DFT results

hybrid DFT (HSE06) run on Gd12Ga4O23 (No. 6) finished: calculated band gap with spin-orbit coupling = 3.23 eV
r2SCAN+rVV10 run on Rb2Tb2PuS6 (No. 12) (remark: 4f levels left out) finished: energy above hull = 24 meV/atom, density = 4.75 g/cm³, net moment without 4f moments = 0.00 μB per formula unit